Simulation summary

We ran r²SCAN on MgZnSi2As4(101) surface (I-4) (terminated by a half layer of As over Mg, from the bulk band edges) and found that its conduction band minimum below the vacuum level is 3.16 eV.